Computed values

According to r2SCAN, Al3 Rh4 Zn1 (Pmmm) has a magnetic moment of 0.0 μ_B/atom.
At the r2SCAN level, Ga1 Rh1 Zr2 (P2_1/m) shows a calculated energy gap of 0.0 eV.
At the r2SCAN+rVV10 level, Pt1 Sb2 Y5 (Pnma) shows a number of 5p electrons per antimony atom in filled states of 3.9 and a centre of gravity of the occupied Sb 5p states with respect to the Fermi energy of -3.18 eV.
According to r2SCAN, Cu2 Hg1 S3 Si1 Te1 (Cm) (at 300 K) has a frequency below which phonons contribute 50% of κL of 29 cm⁻¹ and a frequency below which phonons contribute 90% of κL of 83 cm⁻¹.
At the r2SCAN+U level, Ca2 Mn2 Na1 O12 V3 (I4_1/acd) shows a cell volume per atom of 12 Å³/atom.
According to r2SCAN+rVV10 with HSE06 band edges, H vacancy in C13H11ClCuN3 (Cmc21) (site 8b at 0.1 0.19 0.55) (remark: further charges may be stable) has an unpaired-spin count for q = 0 of 1 and an unpaired-spin count for q = -1 of 0.00.
According to r2SCANh, NbSbO4 (Pna21) has an electronic contribution to the dielectric constant of 5.27, a lowest zone-centre optical mode frequency of 45 cm⁻¹ and a top of the phonon spectrum at Γ with the LO–TO correction applied of 927 cm⁻¹.
According to r2SCAN+rVV10, Cs1 Pa1 Pt2 Sb2 (P-3m1) has a DOS at the Fermi level of 0.55 per eV per atom.